Calculated properties

Within DFT-LDA, WP2 in C2/m (+5.4% shear strain between [100] and [010]) is found to have a density of states within about 0.2 eV of the Fermi level of 0.286 states/eV per atom. Within revTPSS, rhombohedral Bi1 Pb2 Se6 Ti1 in R-3 is found to have a density of states within about 0.2 eV of the Fermi level of 0.528 states/eV per atom. Within r²SCAN, HfPtNiZn in F-43m is found to have a density of states within about 0.2 eV of the Fermi level of 0.531 states/eV per atom and a mean Fermi velocity of 5.632 10⁵ m/s. TiRhAl2 in P4/mmm was studied in WC, where its density of states within about 0.2 eV of the Fermi level equals 0.686 states/eV per atom and its mean Fermi velocity equals 3.330 10⁵ m/s.